[rev-vdW-DF2] PbSnS₂ [C2/m, No. 12]: shortest distance from Pb to another atom = 2.948 Å